Pt₅Ti₃ (Amm2) was studied in r2SCAN, where its net moment equals 0.00 μB/formula unit.
SSe₃TaV (P3m1) was studied in r²SCAN+rVV10 (remark: another spin order may be lower), where its net moment equals 1.19 μB/formula unit.
NbO₄V (P4̄2₁m) was studied in LAK (remark: other calculations of this phase find no net moment), where its net moment equals 2.00 μB/formula unit.
Within r2SCAN, Pt₄Sb₂Se₃Sn₃ (R3) is found to have a net moment of 0.00 μB/formula unit.
Within r2SCAN, Fe2TiAl (Fm-3m) is found to have a net moment of 1.15 μB/formula unit.
Within r2SCAN, BiCaK (P4/nmm) is found to have a net moment of 0.00 μB/formula unit.
LiAgS (Cmc21) was studied in r2SCAN, where its net moment equals 0.00 μB/formula unit.
Within r²SCAN+rVV10, α-O₇V₂Zn₂ is found to have a net moment of 0.00 μB/formula unit.
Within r2SCAN, Ge₅La₂Th₃ (R3̄m) is found to have a net moment of 0.00 μB/formula unit.
Within r²SCAN+rVV10, C₂EuO₆Sr (R3m) (remark: the magnetic order is undecided) is found to have a net moment of 7.0 μB/formula unit.
Within r2SCAN, CoH₅Zr₂ (P4/ncc) is found to have a net moment of 1.26 μB/formula unit.
Within PBEsol, FeNbO₆Sr₂ (P4/mmm) (remark: other calculations of this phase find no net moment) is found to have a net moment of 3.25 μB/formula unit.
Ba(N3)F (P63/mmc) was studied in r2SCAN, where its net moment equals 0.00 μB/formula unit.
InPSZn (R3m) was studied in HSE06, where its net moment equals 0.00 μB/formula unit.
CGa₂Nb₄ (Fd3̄m) was studied in r2SCAN, where its net moment equals 0.00 μB/formula unit.
Within r2SCAN, AuTa₈ (I4/mmm) is found to have a net moment of 0.00 μB/formula unit.
Within r2SCAN, Bi₃Hg₂In₄ (R3̄m) is found to have a net moment of 0.00 μB/formula unit.
Fe2Au (P4/nmm) was studied in r2SCAN, where its net moment equals 5.80 μB/formula unit.
Sr2Ca2Be3(SO4)F12 (P-4) was studied in r²SCAN+rVV10, where its net moment equals 0.00 μB/formula unit.
Within r2SCAN, Ni₃S₂SnTl (R3̄m) (remark: the magnetic order is undecided) is found to have a net moment of 0.88 μB/formula unit.
GeNi₆Pt (P4/mmm) was studied in r2SCAN, where its net moment equals 3.37 μB/formula unit.
AgF₆KNi (F4̄3m) was studied in r²SCAN+U, where its net moment equals 0.00 μB/formula unit.
Within r2SCAN, 2H-LiNbSe₂ is found to have a net moment of 0.00 μB/formula unit.
Within r²SCAN+D4, F₃GaH₆N₂ (C2/m) is found to have a net moment of 0.00 μB/formula unit.
Within r2SCAN, CKN (P6₃mc) is found to have a net moment of 0.00 μB/formula unit.
C₆ScTi₂W₃ (R3m) was studied in r2SCAN, where its net moment equals 0.00 μB/formula unit.
F₆Pb₂Pd (Cmce) was studied in r2SCAN, where its net moment equals 0.00 μB/formula unit.
rhombohedral MoS₂ was studied in r²SCAN+D4, where its net moment equals 0.00 μB/formula unit.
Within r2SCAN, Al₃Au₄Zr₂ (Cmce) is found to have a net moment of 0.75 μB/formula unit.
CoRuP (Pnma) was studied in LDA, where its net moment equals 0.00 μB/formula unit.
Within r2SCAN, H₂O₇Si₃ (C2) is found to have a net moment of 0.00 μB/formula unit.
Within r²SCAN+U, CoCr₃Li₃O₈ (R3̄m) is found to have a net moment of 0.00 μB/formula unit.